Formula, Space group, Functional, Heat of formation [eV per atom]
Ce3Am2O10, C2/m, DFT-r2SCAN, -3.46
Cs₂PuI₄Br₂, "C2/m, no. 12", r2SCAN+rVV10, -1.61